Calculated properties

- La₃MnAlSe₇ (space group #173): r2SCAN+rVV10 electron effective mass in the ab plane 15 m0, effective electron mass in the c direction 2.3 m0
- TlNpI$_{6}$ (space group C2/m): r2SCAN+rVV10 effective mass of electrons along the crystallographic a axis 2.1 m0, m$_{e}$* along b 3.5 m0, out-of-plane (⊥ ab) electron effective mass m* 31 m0
- Tl3LaPu2Se6 (space group C2/m): r2SCAN+rVV10 effective mass of electrons along the crystallographic a axis 12 m0, m$_{e}$* along b 39 m0
- K$_{6}$CoS$_{4}$ (space group P6$_{3}$mc): r2SCAN+rVV10 electron effective mass in the ab plane 2.9 m0, effective electron mass in the c direction 1.3 m0